First-principles data

crystal & space group & theory & remark & result \\
\hline
Ta$_2$V$_3$Mn & No. 166 & PET-OMat-S (machine-learned potential) & - & unit-cell volume (hexagonal axes) 263.8 Å³; number of atoms in the cell 18; volume per atom 14.66 Å³ \\
Hf$_2$FeCu & No. 123 & r2SCAN-L & - & unit-cell volume (Z = 1) 64.23 Å³ \\
A15 Nb$_3$Ga & - & SevenNet-0 (machine-learned potential) & - & unit-cell volume (Z = 2) 140.3 Å³ \\
Mo$_2$O$_4$(PO$_4$) & No. 19 & r2SCAN+U & - & unit-cell volume (44 atoms) 601.9 Å³; volume per atom 13.68 Å³ \\
gold (Au) & - & WC & - & unit-cell volume 68.58 Å³; number of atoms in the cell 4 \\
Cs$_3$Zn$_2$PaO$_6$ & No. 164 & DFT (r2SCAN) & - & unit-cell volume 259.7 Å³; number of atoms in the cell 12 \\
BiMg7AlTe7 & R3m & r2SCAN+rVV10 & - & unit-cell volume (hexagonal axes) 1593 Å³; number of atoms in the cell 48 \\
Sc$_2$CF$_2$ & No. 166 & r2SCAN+D3(BJ) & - & unit-cell volume (hexagonal axes, 15 atoms) 194.4 Å³ \\
Li$_2$FeTiO$_4$ & No. 8 & r2SCAN+U & - & unit-cell volume (Z = 2) 147.4 Å³ \\
Ga$_2$AlP$_3$ & No. 156 & GFN1-xTB (tight binding) & - & unit-cell volume (6 atoms) 132.7 Å³ \\
CsTlCu$_2$Cl$_4$ & No. 23 & hybrid DFT (HSE06) & doubtful: it relaxed to a cell whose proportions differ from the given one's by over 8% & unit-cell volume 534.5 Å³; number of formula units Z 2 \\
MgIn$_2$S$_3$ & No. 164 & PET-OMat-S (machine-learned potential) & - & unit-cell volume (6 atoms) 127.8 Å³ \\